Within r²SCAN, tetragonal Cu4In2MgSc (P4/mmm) is found to have a V_zz(Sc) of -0.41 ×10²¹ V/m², an asymmetry parameter of the electric field gradient at Sc of 0.00, an unsigned quadrupole coupling constant (QCC) of Sc of 2.17 MHz, a highest nuclear quadrupole resonance frequency of scandium of 0.465 MHz, a V_zz(Mg) of 0.17 ×10²¹ V/m² and an asymmetry parameter of the electric field gradient at Mg of 0.00.
Within r²SCAN+rVV10, tetragonal BiCLa2Mg (P4/mmm) is found to have a V_zz(La) of -32.2 ×10²¹ V/m², an asymmetry parameter of the electric field gradient at La of 0.00, an unsigned quadrupole coupling constant (QCC) of La of 161 MHz, a highest nuclear quadrupole resonance frequency of lanthanum of 34.4 MHz, a V_zz(Mg) of -4.85 ×10²¹ V/m² and an asymmetry parameter of the electric field gradient at Mg of 0.00.
Within r²SCAN+rVV10, tetragonal Bi2CaZn (I4/mmm) is found to have a V_zz(Ca) of 0.40 ×10²¹ V/m², an asymmetry parameter of the electric field gradient at Ca of 0.00, an unsigned quadrupole coupling constant (QCC) of Ca of 0.399 MHz, a highest nuclear quadrupole resonance frequency of calcium of 0.085 MHz, a V_zz(Zn) of -1.48 ×10²¹ V/m² and an asymmetry parameter of the electric field gradient at Zn of 0.00.
Within r²SCAN+rVV10, monoclinic SbSiTe2Y4 (P2/m) is found to have a V_zz(Si) of 0.33 ×10²¹ V/m², an asymmetry parameter of the electric field gradient at Si of 0.39, a V_zz(Sb) of 1.39 ×10²¹ V/m², an asymmetry parameter of the electric field gradient at Sb of 0.14, an unsigned quadrupole coupling constant (QCC) of Sb of 18.2 MHz and a highest nuclear quadrupole resonance frequency of antimony of 5.45 MHz.